Calculated properties

Crystal, Space group, Method, Result
SrFe2Si2, I4/mmm, r2SCAN meta-GGA, maximum spin moment within an atomic sphere 2.12 μ_B
Ti4Nb4Al, Fmmm, r2SCAN meta-GGA, maximum spin moment within an atomic sphere 0.91 μ_B
NiFeTa4O12, Cmmm, r²SCAN+U, maximum spin moment within an atomic sphere 3.47 μ_B
NaCrTi2O6, C2/c, r²SCAN+U, maximum spin moment within an atomic sphere 2.42 μ_B
ScZrTiIn, P4/nmm, r2SCAN meta-GGA, maximum spin moment within an atomic sphere 0.78 μ_B
BaFe3Ge2, P63/mmc, r2SCAN meta-GGA, maximum spin moment within an atomic sphere 2.84 μ_B; mean spin splitting ⟨ΔEs⟩ of the filled bands (topmost 1 eV) 0.011 eV; average spin splitting within 1 eV above the conduction band minimum 0.034 eV; highest degree of spin polarisation of an electric current 0.0 %; stabilization energy of the best altermagnetic state over the best competing magnetic state 5.2 meV per magnetic atom
CoFeSe2, P-4m2, r²SCAN+rVV10, maximum spin moment within an atomic sphere 3.18 μ_B
KCuPaSe3, Cmcm, r²SCAN+rVV10, maximum spin moment within an atomic sphere 0.98 μ_B